First-principles data

Task: estimate the DFT-r2SCAN result for Ag1 Ca1 Ti5 (space group P21/m).
Answer: enthalpy of formation 0.02 eV/atom

Task: estimate the HSE06+D3 result for Si2S (space group P63/mmc).
Answer: enthalpy of formation 0.07 eV/atom

Q: What does DFT-r2SCAN give for Al2 Ge2 Sr1 (space group I4/mmm)?
A: The enthalpy of formation is -0.41 eV/atom.

Q: What does r2SCAN+U give for RbCrAs2O7 (space group P-1)?
A: The enthalpy of formation is -1.83 eV/atom.

Task: estimate the DFT-r2SCAN result for Ag2 S3 Se1 Si1 Sr1 (space group P1).
Answer: enthalpy of formation -0.98 eV/atom

Task: estimate the DFT-r2SCAN result for Cs1 Ge1 Pt2 (space group P63/mmc).
Answer: enthalpy of formation -0.34 eV/atom

Q: What does r2SCAN+rVV10 give for Au4 Ba1 Bi2 (space group I4/mmm)?
A: The enthalpy of formation is -0.27 eV/atom.

Task: estimate the MS-PBEl result for Ag1 Sc1 Se2 (space group I-42d).
Answer: enthalpy of formation -0.98 eV/atom

Q: What does r2SCAN+rVV10 give for B2 Ir1 Mn2 (space group Cmmm)?
A: The enthalpy of formation is -0.44 eV/atom.

Q: What does DFT-r2SCAN give for Cu3 Sc3 Te8 (space group R-3m)?
A: The enthalpy of formation is -0.72 eV/atom.

Task: estimate the MACE-MPA-0 (machine-learned potential) result for Cd5 La2 Zn3 (space group C2).
Answer: enthalpy of formation -0.24 eV/atom

Task: estimate the revPBE+D3 result for thenardite-type Cd2SiO4.
Answer: enthalpy of formation -1.80 eV/atom